Simulation summary

cubic Sc₂RuAu (Fm3̄m, cubic) was studied in DFT (r2SCAN), where its G-modulus equals 34 GPa and its Young's modulus (Y) equals 94 GPa.

trigonal Ca₃N₂ (tricalcium dinitride) (P3̄m1, trigonal) was studied in DFT (r2SCAN), where its G-modulus equals 28 GPa and its Young's modulus (Y) equals 73 GPa.

When Ca2Mg5Si8O22(OH)2 (C2/m) is measured, the density is 2.97 g/cm³ (tremolite) and the bulk modulus is 85 GPa (tremolite, single crystal, static compression XRD). monoclinic Ca₂Mg₅Si₈O₂₂(OH)₂ (C2/m, monoclinic) was studied in DFT (r2SCAN), where its G-modulus equals 60.2 GPa, its Young's modulus (Y) equals 146 GPa, its Poisson's ratio (μ) equals 0.22, its mass density equals 2.97 g/cm^3, its incompressibility K equals 80.4 GPa and its elastic anisotropy index Aᵁ equals 0.73.

Within DFT (r2SCAN), trigonal Sc₆Hf₂N₇ (P3̄m1, trigonal) is found to have a G-modulus of 153 GPa and a Young's modulus (Y) of 368 GPa.

tetragonal Th₂Pd (I4/mcm, tetragonal) was studied in DFT (r2SCAN), where its G-modulus equals 20.3 GPa, its Young's modulus (Y) equals 56.5 GPa, its Poisson's ratio (μ) equals 0.39, its mass density equals 11.9 g/cm^3, its incompressibility K equals 84.3 GPa and its elastic anisotropy index Aᵁ equals 1.6.

Within DFT (r2SCAN), orthorhombic Y₃MgCuAu₂In₂ (Amm2, orthorhombic) is found to have a G-modulus of 33.3 GPa, a Young's modulus (Y) of 88.2 GPa, a Poisson's ratio (μ) of 0.33, a mass density of 8.17 g/cm^3, an incompressibility K of 84.0 GPa and an elastic anisotropy index Aᵁ of 3.3.

monoclinic Pd₅Ge (C2/m, monoclinic) was studied in DFT (r2SCAN), where its G-modulus equals 39.5 GPa, its Young's modulus (Y) equals 110 GPa, its Poisson's ratio (μ) equals 0.39, its mass density equals 11.2 g/cm^3, its incompressibility K equals 171 GPa and its elastic anisotropy index Aᵁ equals 4.3.

Within DFT (r2SCAN), hexagonal Ba₅Al₅Bi (P6̄m2, hexagonal) is found to have a G-modulus of 21.1 GPa, a Young's modulus (Y) of 51.5 GPa, a Poisson's ratio (μ) of 0.22, a mass density of 4.75 g/cm^3, an incompressibility K of 30.9 GPa and an elastic anisotropy index Aᵁ of 0.13.

monoclinic MnSb₂Se₄ (C2/m, monoclinic) was studied in r2SCAN+rVV10, where its G-modulus equals 12.8 GPa, its Young's modulus (Y) equals 33.5 GPa, its Poisson's ratio (μ) equals 0.31, its mass density equals 5.58 g/cm^3, its incompressibility K equals 25.2 GPa and its elastic anisotropy index Aᵁ equals 6.2.

Within r2SCAN+rVV10, cubic SrCaAuBi (F4̄3m, cubic) is found to have a G-modulus of 22.1 GPa, a Young's modulus (Y) of 56.9 GPa, a Poisson's ratio (μ) of 0.29, a mass density of 7.68 g/cm^3, an incompressibility K of 44.2 GPa and an elastic anisotropy index Aᵁ of 0.92.

Heusler ScCu₂Al was studied in DFT (r2SCAN), where its G-modulus equals 57 GPa and its Young's modulus (Y) equals 147 GPa.

Ti2VMoC4 (R-3m) was studied in DFT (r2SCAN), where its G-modulus equals 214 GPa and its Young's modulus (Y) equals 518 GPa.